Calculated properties

We ran r2SCAN meta-GGA on ZrGa in Pnma and found that its rigidity modulus is 83 GPa and its Young modulus is 204 GPa.

When Zr3SiO in Cmcm is calculated with r2SCAN meta-GGA, the rigidity modulus is 92.8 GPa, the Young modulus is 234 GPa, the ν is 0.26, the density is 6.40 g/cm³, the bulk modulus −V(∂P/∂V) is 161 GPa and the universal anisotropy index (5G_V/GR + KV/KR − 6) is 0.40.

We ran r²SCAN+rVV10 on Zn3TeSe2 in Imm2 and found that its rigidity modulus is 28 GPa and its Young modulus is 73 GPa.

We ran r2SCAN meta-GGA on Ti4RhIr in C2/m and found that its rigidity modulus is 98.8 GPa, its Young modulus is 251 GPa, its ν is 0.27, its density is 8.84 g/cm³, its bulk modulus −V(∂P/∂V) is 183 GPa and its universal anisotropy index (5G_V/GR + KV/KR − 6) is 0.15.

When La7Bi in Fm-3m is calculated with r2SCAN meta-GGA, the rigidity modulus is 19.7 GPa, the Young modulus is 49.0 GPa, the ν is 0.24, the density is 7.18 g/cm³, the bulk modulus −V(∂P/∂V) is 32.0 GPa and the universal anisotropy index (5G_V/GR + KV/KR − 6) is 0.33.

When Nb2VSi6 in C222 is calculated with r2SCAN meta-GGA, the rigidity modulus is 151 GPa and the Young modulus is 356 GPa.

When HfAgGe2 in P4/nmm is calculated with r2SCAN meta-GGA, the rigidity modulus is 61.2 GPa, the Young modulus is 157 GPa, the ν is 0.28, the density is 10.1 g/cm³, the bulk modulus −V(∂P/∂V) is 118 GPa and the universal anisotropy index (5G_V/GR + KV/KR − 6) is 0.45.

We ran r²SCAN+rVV10 on Na2Lu2B2TeO10 in P21/c and found that its rigidity modulus is 52 GPa and its Young modulus is 136 GPa.

We ran r²SCAN+rVV10 on SrGeSe2 in P21/c and found that its rigidity modulus is 15 GPa and its Young modulus is 38 GPa.

When CaTeO3 in P21 is calculated with r²SCAN+rVV10, the rigidity modulus is 22 GPa and the Young modulus is 55 GPa.

We ran r2SCAN meta-GGA on BaCaSn in Pnma and found that its rigidity modulus is 20 GPa and its Young modulus is 48 GPa.

When Cu4NiS4 in I-42m is calculated with r2SCAN meta-GGA, the rigidity modulus is 30.8 GPa, the Young modulus is 82.5 GPa, the ν is 0.34, the density is 5.02 g/cm³, the bulk modulus −V(∂P/∂V) is 86.2 GPa and the universal anisotropy index (5G_V/GR + KV/KR − 6) is 0.32.

When NpMn2Si2 in I4/mmm is calculated with r2SCAN meta-GGA, the rigidity modulus is 77.0 GPa, the Young modulus is 178 GPa, the ν is 0.16, the density is 7.89 g/cm³, the bulk modulus −V(∂P/∂V) is 86.2 GPa and the universal anisotropy index (5G_V/GR + KV/KR − 6) is 0.22.

In experiments on GeNb3S6 (2H-NbS2 superstructure, hexagonal), the density is 4.64 g/cm³ (calculated from lattice parameters, X-ray). When GeNb3S6 in P6322 is calculated with r2SCAN meta-GGA, the rigidity modulus is 49.9 GPa, the Young modulus is 120 GPa, the ν is 0.20, the density is 4.55 g/cm³, the bulk modulus −V(∂P/∂V) is 64.1 GPa and the universal anisotropy index (5G_V/GR + KV/KR − 6) is 0.63.

We ran r2SCAN meta-GGA on YMgPt4Al2 in R-3m and found that its rigidity modulus is 51.6 GPa, its Young modulus is 138 GPa, its ν is 0.33, its density is 11.6 g/cm³, its bulk modulus −V(∂P/∂V) is 133 GPa and its universal anisotropy index (5G_V/GR + KV/KR − 6) is 0.48.

We ran r2SCAN meta-GGA on Ca4AgZn in P4/mmm and found that its rigidity modulus is 14.0 GPa, its Young modulus is 35.8 GPa, its ν is 0.28, its density is 3.03 g/cm³, its bulk modulus −V(∂P/∂V) is 27.2 GPa and its universal anisotropy index (5G_V/GR + KV/KR − 6) is 0.07.

We ran r2SCAN meta-GGA on Ca5Al2Si2N8 in Pbcn and found that its rigidity modulus is 82.3 GPa, its Young modulus is 206 GPa, its ν is 0.25, its density is 3.21 g/cm³, its bulk modulus −V(∂P/∂V) is 137 GPa and its universal anisotropy index (5G_V/GR + KV/KR − 6) is 0.14.

When Zr4Rh7Sn6 in Im-3m is calculated with r2SCAN meta-GGA, the rigidity modulus is 80.2 GPa, the Young modulus is 206 GPa, the ν is 0.29, the density is 9.59 g/cm³, the bulk modulus −V(∂P/∂V) is 162 GPa and the universal anisotropy index (5G_V/GR + KV/KR − 6) is 0.06.

When TaFeRuAl in F-43m is calculated with r2SCAN meta-GGA, the rigidity modulus is 148 GPa, the Young modulus is 371 GPa, the ν is 0.25, the density is 11.1 g/cm³, the bulk modulus −V(∂P/∂V) is 247 GPa and the universal anisotropy index (5G_V/GR + KV/KR − 6) is 0.00.

We ran r²SCAN+rVV10 on Sr2AuSb in Fm-3m and found that its rigidity modulus is 26 GPa and its Young modulus is 64 GPa.

We ran r²SCAN+rVV10 on Gd3AlO6 in Cmc21 and found that its rigidity modulus is 66 GPa and its Young modulus is 173 GPa.

When La3YMn4Si4 in P4mm is calculated with r2SCAN meta-GGA, the rigidity modulus is 46.1 GPa, the Young modulus is 112 GPa, the ν is 0.22, the density is 5.39 g/cm³, the bulk modulus −V(∂P/∂V) is 63.8 GPa and the universal anisotropy index (5G_V/GR + KV/KR − 6) is 0.55.

Experimentally, SrMgF4 (Cmcm) has a density of 3.9 g/cm³ (X-ray density, X-ray powder diffraction). When SrMgF4 in Cmc21 is calculated with r2SCAN meta-GGA, the rigidity modulus is 35.5 GPa, the Young modulus is 91.9 GPa, the ν is 0.29, the density is 3.92 g/cm³, the bulk modulus −V(∂P/∂V) is 70.4 GPa and the universal anisotropy index (5G_V/GR + KV/KR − 6) is 0.91.

We ran r²SCAN+U on BaCaFe4O7 in Cc and found that its rigidity modulus is 32.1 GPa, its Young modulus is 87.3 GPa, its ν is 0.36, its density is 4.67 g/cm³, its bulk modulus −V(∂P/∂V) is 103 GPa and its universal anisotropy index (5G_V/GR + KV/KR − 6) is 0.20.